Pd3Ru [#221]; GGA-PBE; unit cell volume: 59.50 Å³; number of atoms in the cell: 4; volume per atom: 14.87 Å³
B3TaV [#63]; r2SCAN meta-GGA; unit cell volume (Z = 4): 182.0 Å³; volume per atom: 9.100 Å³
Au5Sc [#189]; HSE06 hybrid DFT; cell volume V: 107.6 Å³; number of atoms in the cell: 6; volume per atom: 17.93 Å³
MgMoRh2 [#123]; PET-OMat-S (machine-learned potential); unit-cell volume: 59.93 Å³; number of atoms in the cell: 4
Al3GaInSb5 [#160]; HSE06 hybrid DFT; unit cell volume (hexagonal axes, 30 atoms): 911.0 Å³
CsI3 [#166]; r2SCAN+rVV10+SOC; conventional cell volume (hexagonal axes, 12 atoms): 546.2 Å³
F4LiTl [#88]; r2SCAN meta-GGA; unit-cell volume (24 atoms): 282.7 Å³
KN2V [#141]; OFR2; unit cell volume: 276.7 Å³; number of atoms in the cell: 16
Cs3FO4Se [#215]; r2SCAN meta-GGA; volume of the conventional unit cell: 221.8 Å³; number of formula units Z: 1
BrLaO [#129]; r2SCAN+rVV10; unit cell volume (Z = 2): 127.3 Å³
Ca2IrRhZn4 [#38]; PET-OMat-S (machine-learned potential); unit cell volume: 309.5 Å³; number of formula units Z: 2
Bi3Po2Te2 [#166]; r2SCAN+D4; volume of the unit cell (hexagonal axes, 21 atoms): 746.5 Å³
rhombohedral KNbO3 [R3m]; PET-OMAD-S (machine-learned potential); unit cell volume (hexagonal axes, 15 atoms): 193.0 Å³
α-Pt2Si; PET-OMat-S (machine-learned potential); volume of the conventional unit cell (Z = 2): 94.46 Å³
BeCaMg18SSe19 [#156]; r2SCAN+rVV10; volume of the conventional unit cell: 811.2 Å³; number of formula units Z: 1; volume per atom: 20.28 Å³
paraelectric LiNbO3; GGA-PBEsol; volume of the conventional unit cell (hexagonal axes, 30 atoms): 317.4 Å³
ScZrRuGa [P4mm]; r2SCAN+SOC; unit cell volume: 71.11 Å³; number of atoms in the cell: 4
Pb2S3Sn4Te3 [#156]; GGA-PBEsol; cell volume V: 334.0 Å³; number of formula units Z: 1
Fe6HfSn3Ti2 [#71]; HSE06 hybrid DFT; cell volume: 328.7 Å³; number of atoms in the cell: 24
CoIrMnSn [#216]; r2SCAN meta-GGA; unit cell volume (Z = 4): 235.0 Å³; volume per atom: 14.69 Å³
B4La [#127]; vdW-DF3-opt2; volume of the conventional unit cell: 221.2 Å³; number of formula units Z: 4
H3Mn4O8 [#1]; r2SCAN+U; conventional cell volume: 129.3 Å³; number of formula units Z: 1; volume per atom: 8.620 Å³
CsH [#63]; r2SCAN+rVV10; unit cell volume (8 atoms): 225.4 Å³
Cd5ZnO6 [P-3m1]; DFT-LDA; cell volume V: 142.4 Å³; number of atoms in the cell: 12